{"formula": "L12 Fe3Ge", "xc": "r2SCAN+SOC", "total magnetic moment [μB/formula unit]": 7.84}
{"formula": "rhombohedral lanthanum nickel oxide LaNiO3", "sg": "R-3c", "xc": "RPBE", "magnetic moment per formula unit [μB]": 0.56}
{"formula": "trigonal Zr6CN", "sg": "P-31c", "xc": "DFT (LDA)", "total magnetic moment per formula unit [μB]": 0.00}
{"formula": "YB3O6", "sg": "P-1", "xc": "r2SCAN+rVV10", "magnetic moment per formula unit [μB]": 0.00}
{"formula": "tetragonal PbSi9O20", "sg": "I-4", "xc": "DFT-r2SCAN", "net magnetic moment [μB/formula unit]": 0.00}
{"formula": "monoclinic Al2TaCo3 intermetallic", "sg": "Cm", "xc": "DFT (LDA)", "magnetic moment [μB/formula unit]": 0.00}
{"formula": "HfNi4Be2Si2", "sg": "P4/mmm", "xc": "DFT-r2SCAN", "total magnetic moment [μB/formula unit]": 0.00}
{"formula": "cubic copper aluminum silicide CuAlSi", "sg": "F-43m", "xc": "DFT (LDA)", "total spin moment [μB/formula unit]": 0.00}